r²SCAN+rVV10 run on Tl2Ag2NpSe4 [C2/m] finished: largest sphere-integrated spin magnetic moment = 3.12 μ_B
r2SCAN run on Ti5MnRh4 [P4/mmm] finished: largest sphere-integrated spin magnetic moment = 0.50 μ_B
r2SCAN run on Ti5Sb3 [Pnma] finished: largest sphere-integrated spin magnetic moment = 0.48 μ_B, altermagnetic stabilisation energy, min E_other − min EAM = -2.1 meV per magnetic atom
r2SCAN run on Cr2RuN [R3m] finished: largest sphere-integrated spin magnetic moment = 2.08 μ_B
r²SCAN+U run on Mn2O(BO3) [P2_1/c] finished: largest sphere-integrated spin magnetic moment = 4.16 μ_B, altermagnetic stabilisation energy, min E_other − min EAM = -12 meV per magnetic atom
r2SCAN run on θ-Cr7Al45 finished: largest sphere-integrated spin magnetic moment = 1.18 μ_B
r2SCAN run on Mn2Rh3Ir2 [C2/m] finished: largest sphere-integrated spin magnetic moment = 3.62 μ_B
r2SCAN run on NbNiPd6 [Fmmm] finished: largest sphere-integrated spin magnetic moment = 0.36 μ_B